According to EAM (force field), a (110) slab of W5Mo4 [I4/mmm] (13.3 Å thick) has a surface energy of 2.24 J/m2.
At the r2SCAN level, La2Ni3PtSi4 [P-4m2] shows a shear modulus of 62.2 GPa, a Young's modulus of 161 GPa, a Poisson ratio of 0.30, a density of 7.64 g/cm³, a hydrostatic bulk modulus of 133 GPa and a universal anisotropy index of 1.4.
According to HSE06, BaPtS6 [P-1] has a formation energy of -0.69 eV/atom.
According to PBEsol, Rb2CdZnAs2 [P-6m2] (remark: without LO-TO splitting) has a highest zone-center phonon of 218 cm-1.
According to PET-OMat-S (machine-learned potential), AgPtIn3 [P2/m] (remark: without LO-TO splitting) has a highest zone-center phonon of 168 cm-1.
According to r2SCAN, PZO [Imma] has an electrons per atom (filled shells, Pb 6s) of 1.9, a band centre from the valence band top (filled shells, Pb 6s) of -5.78 eV, an electrons per atom (filled shells, Pb 6p) of 0.9, a band centre from the valence band top (filled shells, Pb 6p) of -3.23 eV, an electrons per atom (filled shells, Zr 4d) of 1.8 and a band centre from the valence band top (filled shells, Zr 4d) of -3.45 eV.
According to r²SCAN+rVV10 shifted to the HSE06 gap, NH4Sb(PO4)F·H2O [P-1] has an onset of direct absorption at 1 per μm of 5.65 eV, a theoretical onset above band gap of 0.21 eV, an onset of direct absorption at 10 per μm of 5.72 eV, a direct absorption at 589 nm of 0.00 per μm and an efficiency of an ideal solar cell 0.5 μm thick by direct absorption of 0.0 %.
According to HSE06, InAlPSb [Pmm2] has a theoretical band gap of 0.87 eV.
At the SevenNet-0 (machine-learned potential) level, KAgPbF6 [P312] shows an elastic constant C44 of 10.14 GPa, a Poisson's ratio (Hill average) of 0.361, a longitudinal speed of sound in a polycrystal of 2.836 km/s, a transverse speed of sound in a polycrystal of 1.321 km/s and an elastic Debye temperature of 164.5 K.
At the r²SCAN with HSE06 band edges level, a La monovacancy (V_La) in fergusonite lanthanum niobate [C2/c] (Δμ at the growth limit of lowest defect ΔHf) shows a formation energy with Fermi level at valence band top (charge +2) of 3.29 eV, a formation energy with Fermi level at valence band top (charge +1) of 4.59 eV, a formation energy with Fermi level at valence band top (charge -1) of 7.39 eV and a formation energy with Fermi level at valence band top (charge -3) of 9.96 eV.
According to isotropic Eliashberg theory in PBEsol, LiZn2GeO4 [I-42m] has a superconducting temperature by isotropic Eliashberg theory of 8.9 K.
According to r2SCAN, Ti3PtGa2 [P4/mmm] has a shear modulus of 86.9 GPa, a Young's modulus of 218 GPa, a Poisson ratio of 0.25, a density of 8.54 g/cm³, a hydrostatic bulk modulus of 146 GPa and a universal anisotropy index of 0.57.